Calculated properties

With r²SCAN, we obtain for Cu₂O₄W (C2) a volume of the unit cell (56 atoms) of 705.6 Å³ and a volume per atom of 12.60 Å³.
Calculations on Ba₃In₂ (C2/c) with r²SCAN yield a volume of the unit cell (20 atoms) of 842.6 Å³.